compound, symmetry, theory, remark, result
tetragonal AuCl3Cs4, P4/mmm, r2SCAN+rVV10, -, magnetic moment per formula unit 0.00 μB
orthorhombic NiRb3Sn4, Pmmn, PBE, -, net magnetic moment 0.00 μB per formula unit
tetragonal BeMg3Se4, I-42m, r2SCAN+rVV10, -, magnetic moment per formula unit 0.00 μB
monoclinic CIN2Y, P2_1/m, r2SCAN+rVV10, -, net moment m per formula unit 0.00 μB
trigonal B4BaPt6, P-3m1, r²SCAN, -, total magnetic moment per formula unit 0.00 μB
tetragonal CuFeO3SSr2, P4/nmm, HSE03, doubtful: a reported test of magnetic order or of stability may not show what is said of it; other calculations of this phase find no net moment, magnetic moment 5.00 μB/formula unit
triclinic Fe2LuO4, P1, r2SCAN+U, -, net moment per formula unit 0.33 μB
tetragonal Cu4In, I4/m, r²SCAN, -, net moment m per formula unit 0.00 μB
monoclinic Li2O8P2V, P2_1/c, r2SCAN+U, -, total magnetic moment 0.00 μB per formula unit
full-Heusler Ni2SnV, -, r2SCAN+D3, in its own antiferromagnetic order, net magnetic moment 0.00 μB/formula unit
tetragonal AlFe2Ir, P4/mmm, LDA, another spin order may be lower, net magnetic moment 1.31 μB per formula unit
orthorhombic CoCu3, Cmcm, PBE, another spin order may be lower, magnetic moment 1.59 μB/formula unit
orthorhombic CCaO3, Pnma, PBE, -, magnetic moment per formula unit 0.00 μB
Sr2SnS4, Ama2, HSEsol, -, total magnetic moment per formula unit 0.00 μB
CoIr3Ge2, P3m1, r²SCAN, another spin order may be lower, magnetic moment per formula unit 1.28 μB
tetragonal Ba2O6OsTa, P4/mmm, PBEsol, doubtful, net magnetic moment 0.36 μB/formula unit
monoclinic C4H14I2CoN2O6, P2_1/c, HSE06, another spin order may be lower, total magnetic moment per formula unit 3.00 μB
orthorhombic Cu3PdZr4, Pmm2, r²SCAN, the magnetic order is undecided, magnetic moment 0.00 μB per formula unit
tetragonal Co3CuNi4, P4/mmm, r²SCAN, -, net moment per formula unit 8.02 μB
trigonal As2CaGeMg4, P-3m1, r²SCAN, -, magnetic moment per formula unit 0.00 μB
MnN, Fm-3m, PBEsol, not the ground state, total spin moment per formula unit 2.61 μB
tetragonal KPt2Si2, I4/mmm, PBE, -, net magnetic moment 0.00 μB/formula unit
orthorhombic Nb2S4Sr, Imm2, r²SCAN, -, net magnetic moment 0.00 μB per formula unit
Ta2Ru4ZnSn, I41/amd, HSE06, -, net moment per formula unit 0.00 μB